Calculated properties

With BEEF-vdW against the same mixture, we obtain for Li4Ir3F (space group P63/mmc) (compare: mixture) a formation energy from competing phases (BEEF-vdW) of 30 meV atom⁻¹.
Calculations on Cr(SO4)2 (space group P1, no. 1) with r2SCAN+U yield a rigidity modulus of 25.4 GPa, a Young's modulus of elasticity of 64.4 GPa, a Poisson's coefficient ν of 0.27, a density of 2.88 g cm⁻³, a K of 46.2 GPa and an A^U of 0.75.
Calculations on Sb2O2(SO4) (space group P21212) with r2SCAN and r2SCAN+rVV10 yield a largest linear electro-optic coefficient of 3.66 pm/V, a maximum electro-optic figure of merit n³r of 24.4 pm/V and a largest electro-optic n³r normalised to the permittivity along the field of 2.16 pm/V.
With r2SCAN meta-GGA, we obtain for MnFeGa intermetallic (space group P63/mmc, no. 194) a rigidity modulus of 80 GPa and a Young's modulus of elasticity of 204 GPa.
Calculations on fluorite-type CoSi2 (space group Fm-3m, no. 225) with r2SCAN meta-GGA yield an intermediate-to-maximum principal plasma frequency ratio of 1, a flat-surface absorptance averaged over the solar spectrum of 42 %, a daylight transmittance at a film thickness of 10 nm of 60 %, a localized surface plasmon resonance quality factor −ε1/ε2 at 633 nm of 0.00, a power reflection coefficient at 633 nm of 24 % and a reflectivity difference ΔR between polarisations at λ = 633 nm of 0 points.
With r2SCAN+rVV10 shifted to the HSE06 gap, we obtain for Na2LiHoCl6 (space group R3) a n∞ of 1.68, an electronic part of the relative permittivity (εel) of 2.81, a refractive index n (λ = 589 nm) of 1.70, a double refraction at long wavelengths of 0.002, a birefringence at 589 nm of 0.002 and an Abbe no. of 44.
Calculations on the potassium neodymium uranium sulfide K2Nd2US6 (space group C2/m, no. 12) with r2SCAN+rVV10 (remark: 4f levels left out) yield an E_above_hull of 42 meV atom⁻¹, a density of 4.09 g cm⁻³, a net non-4f magnetic moment of 0.00 μB per formula unit and a DFT+SOC formation energy of -2.010 eV atom⁻¹.
With r2SCAN+U, we obtain for spinel Mn2FeO4 (space group I41/amd, no. 141) a cell volume per atom of 11 Å3/atom.
With HSE06 hybrid DFT, we obtain for Na2MoOF5 (space group I4mm) a calculated VBM–CBM gap of 3.6 eV.
With r2SCAN meta-GGA, we obtain for Pd2Cu5Au intermetallic (space group I4/mmm, no. 139) an intraband plasma frequency of 6.61 eV, an rms band velocity at the Fermi level of 8.80 ×10⁵ m/s, a ρ0λ product of 10.3 ×10⁻¹⁶ Ω m², a minimum plasma energy ħω_p of 6.38 eV, a max. plasma freq. of 7.05 eV and a ρλ product along the best axis of 9.27 ×10⁻¹⁶ Ω m².
With r2SCAN+U+rVV10 shifted to the HSE06 gap, we obtain for Mn2Sb3O5I3 (space group P-1) an optical absorption edge at 1 μm⁻¹ (direct transitions only) of 3.07 eV, a calculated absorption onset relative to the band gap of 0.30 eV, an optical absorption edge at 10 μm⁻¹ (direct transitions only) of 3.34 eV, a direct absorption coefficient at 589 nm of 0.00 per μm and a maximum theoretical PV efficiency for a 0.5-micrometer-thick absorber (direct absorption only) of 4.9 %.
With HSE06 hybrid DFT, we obtain for a native O interstitial in ZrAlO glass (atomic ratio Zr:Al:O = 18.2:18.2:63.6) (remark: this method missed its lab check; a learned potential made the glass; only 2 of 6 sites gave a value) a σ[ε_vert(-1→0) − E_VBM] over sites of 0.14 eV.